HfRh₆As₄ (space group P6̄m2) | r²SCAN | unscreened Drude plasma energy 2.56 eV | minimum unscreened plasma energy over polarizations 2.23 eV | lowest plasmon energy 21.70 eV | fraction of incident sunlight absorbed by an opaque specimen 49 % | visible light transmission (VLT) through a 10 nm film 22 % | hyperbolic bandwidth 0.00 eV
La₄RhZn₃ (space group P4/mmm) | r²SCAN | unscreened Drude plasma energy 3.55 eV | minimum unscreened plasma energy over polarizations 2.83 eV | lowest plasmon energy 11.58 eV | negative of the ratio of the real to the imaginary part of the permittivity at 633 nm 0.12 | fraction of incident sunlight absorbed by an opaque specimen 39 % | visible light transmission (VLT) through a 10 nm film 22 %